{"formula": "monoclinic Ta2Te3", "sg": "C2/m", "case": "evaluated at temperature T = 300 K", "xc": "r2SCAN+rVV10", "median speed of heat-carrying phonons along the lowest-κ direction [km/s]": 1.2, "median phonon lifetime (heat-carrying modes, minimum-κ direction) [ps]": 77}